La2Ir3In5 (space group Cmc21) by DFT (r2SCAN) => mean Bader atomic volume of lanthanum 21.5 Å3, mean Bader atomic volume of iridium 26.2 Å3, mean Bader atomic volume of indium 20.4 Å3
Ba1 Mg2 Sn2 (space group P4/nmm, No. 129) by DFT (r2SCAN) => mean Bader atomic volume of barium 30.1 Å3, mean Bader atomic volume of magnesium 8.5 Å3, mean Bader atomic volume of tin 49.9 Å3